First-principles data

monoclinic Mg3ZnO4 (Cm) by r²SCAN+rVV10 => hydrostatic piezoelectric charge coefficient 5.0 pC/N, maximum shear-mode piezoelectric charge coefficient 30.9 pC/N, maximum thickness-shear mode (TSM) coupling k² 34.0 %